{"compound": "tetragonal ZrV₂CuN", "space_group": "P4/mmm", "system": "at the lattice parameters of ZrTi₂CuN", "method": "PBEsol+DMFT", "electronic specific-heat coefficient γ [mJ/(mol K²)]": 19.905}
{"compound": "Mg8Au", "space_group": "I4/mmm", "method": "r2SCAN", "energy above the convex hull [meV atom⁻¹]": 66, "E_coh [eV atom⁻¹]": 2.03, "density of states at the Fermi energy [per eV per atom]": 0.36, "unenhanced Sommerfeld coefficient γ [mJ/(mol K²)]": 7.65, "crystal density [g/cm³]": 3.46, "heat of formation with spin-orbit effects included [eV atom⁻¹]": -0.131}
{"compound": "Co2NiIn3", "space_group": "P4/mmm", "method": "PBEsol+DMFT", "electronic specific-heat coefficient γ [mJ/(mol K²)]": 23.520}
{"compound": "cubic Co₇Cu", "space_group": "Fm3̄m", "method": "PBEsol+DMFT", "electronic specific-heat coefficient γ [mJ/(mol K²)]": 160.32}
{"compound": "rhombohedral La₅Y₃S₈", "space_group": "R3̄m", "method": "r2SCAN", "energy above the convex hull [meV atom⁻¹]": 9, "E_coh [eV atom⁻¹]": 5.84, "density of states at the Fermi energy [per eV per atom]": 0.50, "unenhanced Sommerfeld coefficient γ [mJ/(mol K²)]": 18.9, "crystal density [g/cm³]": 5.30}
{"compound": "orthorhombic Hf₂AgN", "space_group": "Cmcm", "method": "r2SCAN", "energy above the convex hull [meV atom⁻¹]": 28, "E_coh [eV atom⁻¹]": 6.10, "density of states at the Fermi energy [per eV per atom]": 0.30, "unenhanced Sommerfeld coefficient γ [mJ/(mol K²)]": 2.80, "crystal density [g/cm³]": 12.7, "heat of formation with spin-orbit effects included [eV atom⁻¹]": -1.005}
{"compound": "hexagonal Sc₂Ni₇", "space_group": "P6₃/mmc", "method": "r2SCAN", "energy above the convex hull [meV atom⁻¹]": 3, "E_coh [eV atom⁻¹]": 4.87, "density of states at the Fermi energy [per eV per atom]": 0.79, "unenhanced Sommerfeld coefficient γ [mJ/(mol K²)]": 16.74, "crystal density [g/cm³]": 7.24}
{"compound": "orthorhombic LaMg₂Pd", "space_group": "Cmcm", "method": "r2SCAN", "specific heat capacity at 300 K [J/(g K)]": 0.335, "electronic heat capacity [J/(mol K)]": 1.6}
{"compound": "Li3BP2O8", "space_group": "P-1", "method": "r2SCAN", "phonon contribution to the entropy (T = 50 K) [J/(mol K)]": 8, "phonon contribution to the entropy (T = 100 K) [J/(mol K)]": 35, "phonon contribution to the entropy (T = 200 K) [J/(mol K)]": 111, "phonon contribution to the entropy (T = 298 K) [J/(mol K)]": 183, "phonon contribution to the entropy (T = 600 K) [J/(mol K)]": 363, "phonon contribution to the entropy (T = 1000 K) [J/(mol K)]": 522}
{"compound": "orthorhombic Mo₂RhPt", "space_group": "Cmmm", "system": "sheared by +2.25% between the [100] and [010] axes", "method": "PBEsol+DMFT", "electronic specific-heat coefficient γ [mJ/(mol K²)]": 8.484}
{"compound": "monoclinic C₅H₁₀N₂O", "space_group": "Cc", "method": "r2SCAN+rVV10", "C_v(50 K) [J/(mol K)]": 38, "C_v(100 K) [J/(mol K)]": 74, "C_v(200 K) [J/(mol K)]": 117, "C_v(298 K) [J/(mol K)]": 155, "C_v(600 K) [J/(mol K)]": 259, "C_v(1000 K) [J/(mol K)]": 335}
{"compound": "monoclinic Rb₅F₆", "space_group": "C2/m", "method": "r2SCAN", "energy above the convex hull [meV atom⁻¹]": 87, "E_coh [eV atom⁻¹]": 3.38, "density of states at the Fermi energy [per eV per atom]": 1.12, "unenhanced Sommerfeld coefficient γ [mJ/(mol K²)]": 29.1, "crystal density [g/cm³]": 3.30}
{"compound": "monoclinic FeCoAs₆", "space_group": "C2/m", "method": "r2SCAN", "energy above the convex hull [meV atom⁻¹]": 8, "E_coh [eV atom⁻¹]": 3.51, "density of states at the Fermi energy [per eV per atom]": 0.03, "unenhanced Sommerfeld coefficient γ [mJ/(mol K²)]": 0.64, "crystal density [g/cm³]": 6.67}
{"compound": "cubic Sc₄CO₃", "space_group": "Pm3̄m", "method": "r2SCAN", "energy above the convex hull [meV atom⁻¹]": 28, "E_coh [eV atom⁻¹]": 6.72, "density of states at the Fermi energy [per eV per atom]": 0.29, "unenhanced Sommerfeld coefficient γ [mJ/(mol K²)]": 5.44, "crystal density [g/cm³]": 4.37}
{"compound": "full-Heusler Ni₂HfSn", "space_group": "Fm3̄m", "method": "r2SCAN", "C_v(50 K) [J/(mol K)]": 39.6, "C_v(100 K) [J/(mol K)]": 74.8, "C_v(200 K) [J/(mol K)]": 92.4, "C_v(298 K) [J/(mol K)]": 96.4, "C_v(600 K) [J/(mol K)]": 98.8, "C_v(1000 K) [J/(mol K)]": 99.6}
{"compound": "trigonal NiGa₂Sb₃", "space_group": "P3m1", "method": "PET-MAD, harmonic, at constant volume, on a structure that the potential relaxed and DFT didn't", "harmonic phonon heat capacity at 298 K calculated with a machine-learned potential [J/(mol K)]": 142.8}
{"compound": "Ba2InSbSe5", "space_group": "Cmc21", "method": "PBEsol, harmonic, at constant volume", "vibrational heat capacity at 298 K from PBEsol harmonic phonon calculations [J/(mol K)]": 218.7}
{"compound": "AgIrCl2F4", "space_group": "C2/m", "method": "r2SCAN", "energy above the convex hull [meV atom⁻¹]": 0.0, "E_coh [eV atom⁻¹]": 3.29, "density of states at the Fermi energy [per eV per atom]": 0.38, "unenhanced Sommerfeld coefficient γ [mJ/(mol K²)]": 7.20, "crystal density [g/cm³]": 5.45, "heat of formation with spin-orbit effects included [eV atom⁻¹]": -1.291}
{"compound": "tetragonal Y₂Sc₄Ge₃O₂", "space_group": "I4/mmm", "method": "r2SCAN", "energy above the convex hull [meV atom⁻¹]": 9, "E_coh [eV atom⁻¹]": 5.62, "density of states at the Fermi energy [per eV per atom]": 0.47, "unenhanced Sommerfeld coefficient γ [mJ/(mol K²)]": 12.1, "crystal density [g/cm³]": 4.87}
{"compound": "monoclinic Li₂YPaSe₄", "space_group": "P2/m", "method": "r2SCAN", "energy above the convex hull [meV atom⁻¹]": 38, "E_coh [eV atom⁻¹]": 4.68, "density of states at the Fermi energy [per eV per atom]": 0.21, "unenhanced Sommerfeld coefficient γ [mJ/(mol K²)]": 4.00, "crystal density [g/cm³]": 5.75, "heat of formation with spin-orbit effects included [eV atom⁻¹]": -1.705}
{"compound": "monoclinic HfNbCoSi₂", "space_group": "C2/m", "method": "PBEsol+DMFT", "electronic specific-heat coefficient γ [mJ/(mol K²)]": 7.980}
{"compound": "tetragonal BiCrGeO₆", "space_group": "P4₂nm", "method": "r2SCAN+U", "phonon contribution to the entropy (T = 50 K) [J/(mol K)]": 6.3, "phonon contribution to the entropy (T = 100 K) [J/(mol K)]": 30.6, "phonon contribution to the entropy (T = 200 K) [J/(mol K)]": 92.7, "phonon contribution to the entropy (T = 298 K) [J/(mol K)]": 150.3, "phonon contribution to the entropy (T = 600 K) [J/(mol K)]": 282.6, "phonon contribution to the entropy (T = 1000 K) [J/(mol K)]": 390.6}
{"compound": "amorphous Ge₀.₄₈Te₀.₂₅Se₀.₂₇", "method": "r2SCAN+rVV10", "remark": "a learned potential made the glass", "vibrational entropy S_vib at 300 K [k_B per atom]": 5.18, "ZPE [meV atom⁻¹]": 23.4}
{"compound": "MAX-phase Ti₂AlN", "method": "PBEsol+DMFT", "electronic specific-heat coefficient γ [mJ/(mol K²)]": 5.204, "observed": "Sommerfeld coefficient 5.92 mJ/(mol K²) (MAX phase, low-temperature heat capacity)"}
{"compound": "(1 1 0)-oriented tetragonal TiAu₂Cu surface", "space_group": "P4/mmm", "system": "4.2 Å slab", "method": "PBEsol+DMFT", "electronic specific-heat coefficient γ [mJ/(mol K²)]": 23.844}
{"compound": "Li2S2", "space_group": "P42/mnm", "method": "harmonic phonons in HSE06 (as a correction to r2SCAN's)", "vibrational entropy at 298 K (HSE06) [J/(mol K)]": 94.8, "isochoric phonon heat capacity at 298 K (harmonic, HSE06 hybrid functional) [J/(mol K)]": 84.4, "high-to-low edge ratio of the lowest-lying vibrational band gap with the HSE06 hybrid functional (1 for a gapless spectrum)": 1.26, "highest zone-centre mode wavenumber from HSE06 neglecting LO/TO splitting [cm^-1]": 522, "HSE06 most negative phonon frequency (0 if no imaginary modes) [cm^-1]": 0, "minimum Γ-point optical mode frequency with the HSE06 hybrid functional (imaginary modes negative) [cm^-1]": 132}
{"compound": "AuRhO2", "space_group": "R-3m", "method": "PET-OMAD-S (machine-learned potential)", "softest optical mode frequency at q = 0 (negative if unstable) [cm^-1]": 107.8, "orientation-averaged linear thermal expansion coefficient α_L(300 K) [10⁻⁶/K]": 6.711, "CTE perpendicular to c at 300 K [10⁻⁶/K]": 5.717, "linear thermal expansion coefficient parallel to the c axis at 300 K [10⁻⁶/K]": 8.700, "mode-averaged Grüneisen parameter at T = 300 K": 1.399, "Cp (300 K) [J/(mol K)]": 77.04}
{"compound": "hexagonal BaMg₂Pd₃", "space_group": "P6/mmm", "method": "r2SCAN", "energy above the convex hull [meV atom⁻¹]": 86, "E_coh [eV atom⁻¹]": 3.55, "density of states at the Fermi energy [per eV per atom]": 0.33, "unenhanced Sommerfeld coefficient γ [mJ/(mol K²)]": 4.62, "crystal density [g/cm³]": 6.74}
{"compound": "3R-CuInO₂", "method": "r2SCAN+U, harmonic", "high-to-low edge ratio of the lowest vibrational band gap in r2SCAN with a Hubbard U correction (1 if no gap exists)": 1.11, "vibrational zero-point energy at the r2SCAN+U level [meV atom⁻¹]": 57.7, "S_vib (298 K, r2SCAN+U) [J/(mol K)]": 96.4}
{"compound": "tetragonal HgCd₃Te₄", "space_group": "I4̄2m", "method": "PBEsol", "softest optical mode frequency at q = 0 (negative if unstable) [cm^-1]": 28.48, "orientation-averaged linear thermal expansion coefficient α_L(300 K) [10⁻⁶/K]": 4.766, "mode-averaged Grüneisen parameter at T = 300 K": 0.504, "Cp (300 K) [J/(mol K)]": 195.52, "entropy at 298.15 K [J/(mol K)]": 392.72}
{"compound": "tetragonal Ag₂TiSiO₅", "space_group": "P4/nmm", "method": "r2SCAN", "C_v(50 K) [J/(mol K)]": 51.3, "C_v(100 K) [J/(mol K)]": 89.1, "C_v(200 K) [J/(mol K)]": 138.6, "C_v(298 K) [J/(mol K)]": 167.4, "C_v(600 K) [J/(mol K)]": 204.3, "C_v(1000 K) [J/(mol K)]": 216.9}
{"compound": "CaCu9Zn2", "space_group": "I41/amd", "method": "r2SCAN", "energy above the convex hull [meV atom⁻¹]": 25, "E_coh [eV atom⁻¹]": 3.42, "density of states at the Fermi energy [per eV per atom]": 0.31, "unenhanced Sommerfeld coefficient γ [mJ/(mol K²)]": 8.6, "crystal density [g/cm³]": 7.56}